{"formula": "Mo₂K₃Br₉", "sg": "P6₃/m", "xc": "r2SCAN+U+rVV10", "net moment [μB per atom]": 0.00}
{"formula": "TaCo4Cu", "sg": "F-43m", "xc": "MS2", "net moment [μB per atom]": 0.48}
{"formula": "ReF₆", "sg": "R3̄", "case": "external pressure of 4 GPa", "xc": "rev-vdW-DF2", "net moment [μB per atom]": 0.14}
{"formula": "PtCu7", "sg": "Fm-3m", "xc": "r2SCAN meta-GGA", "net moment [μB per atom]": 0.00}
{"formula": "ZrInNiS₃", "sg": "P1̄", "xc": "r2SCAN meta-GGA", "net moment [μB per atom]": 0.17}
{"formula": "Bi₃RhCa₃", "sg": "Immm", "xc": "r2SCAN+rVV10", "remark": "the magnetic order is undecided", "net moment [μB per atom]": 0.08}
{"formula": "CsMnI2Br", "sg": "I4cm", "xc": "r2SCAN+U+rVV10", "net moment [μB per atom]": 0.00}
{"formula": "Ti₁₆Fe₁₂Ca₃LiO₄₈", "sg": "Fmm2", "xc": "r2SCAN+U", "remark": "the magnetic order is undecided", "net moment [μB per atom]": 0.29}
{"formula": "Nb₄Sr₃O₁₂", "sg": "Pmma", "xc": "r2SCAN meta-GGA", "net moment [μB per atom]": 0.00}
{"formula": "Zn₄Rh₃", "sg": "R3̄", "xc": "r2SCAN meta-GGA", "net moment [μB per atom]": 0.00}
{"formula": "Rh₅V₃Ba", "sg": "Pnma", "xc": "r2SCAN meta-GGA", "net moment [μB per atom]": 0.00}
{"formula": "ZrUK₂S₄", "sg": "P2/m", "xc": "r2SCAN meta-GGA", "net moment [μB per atom]": 0.00}